{"compound": "MnCoRh4Ga2", "space_group": "P4/mmm, tetragonal", "method": "r2SCAN", "unit cell volume [Å³]": 107.4, "number of formula units Z": 1}
{"compound": "K3OsH7", "space_group": "Fmm2, orthorhombic", "method": "r2SCAN", "unit cell volume (Z = 4) [Å³]": 599.7}
{"compound": "SrInSn4", "space_group": "Cmmm, orthorhombic", "method": "PBEsol", "unit cell volume (12 atoms) [Å³]": 331.7}
{"compound": "ReO2N", "space_group": "Cmcm", "method": "r²SCAN+rVV10", "unit cell volume (Z = 4) [Å³]": 249.4}